Simulation summary

At the r²SCAN level, CrZn5 (Cmmm) shows an EFG tensor eigenvalue V_zz for Cr of -1.28 ×10²¹ V/m², a chromium electric field gradient (EFG) asymmetry parameter of 0.63, a magnitude of C_Q(Cr) of 4.63 MHz and a highest nuclear quadrupole resonance frequency of chromium of 2.46 MHz. At the r²SCAN+rVV10 level, RbLuHgTe3 (Cmcm) shows a magnitude of C_Q(Lu) of 955 MHz and a highest nuclear quadrupole resonance frequency of lutetium of 204 MHz. According to r²SCAN, SmTaO4 (P2/c) (T = 300 K) has a cutoff frequency for 50% of the phonon heat transport of 63 cm-1 and a cutoff frequency for 90% of the phonon heat transport of 245 cm-1. According to r²SCAN+rVV10, ordered Sr0.5Ca0.5S (P4/nmm) has a bulk elastic modulus of 58 GPa. According to r²SCAN, a dilute As solute in YAg2Si2 (I4/mmm) (remark: it replaces Si) has a solution energy E_sol at solute saturation of 1.48 eV and a volume difference relative to the pure host of 4.8 Å³ per solute atom. At the r²SCAN level, Mn3CoSi4 (R3) shows an atomic volume of 11.5 A^3/atom. At the r²SCAN+rVV10 level, AgIn3P2Se2 (P-4m2) shows a r2SCAN-BTE κ_l ∥ a at 300 K of 2.12 W/(m·K), a lattice thermal cond. κ_latt ∥ b (T = 300 K, r2SCAN, Boltzmann eq.) of 2.12 W/(m·K), a c-axis κ_lat at 300 K from first-principles Boltzmann transport (r²SCAN) of 0.65 W/(m·K), a phonon mean-free-path at a normalised accumulated thermal conductivity of 0.5 at 300 K (Peierls–Boltzmann equation, r²SCAN) of 10.5 nm, an average lattice thermal conductivity κ_L at 300 K without isotope scattering (Boltzmann transport equation, r2SCAN) of 1.64 W/(m·K) and a four-phonon contribution to the total scattering rate of heat-carrying phonons at 300 K (BTE, r2SCAN) of 34.6 %. According to r²SCAN, the 119Sn Mössbauer spectrum of Nb2RuPdSn2 (I-42d) has a Sn isomer shift relative to CaSnO3 or SnO2 of 1.49 mm/s, a nuclear quadrupole splitting of Sn of 0.27 mm/s, an EFG tensor eigenvalue V_zz for Sn of -2.92 ×10²¹ V/m² and a tin electric field gradient (EFG) asymmetry parameter of 0.80.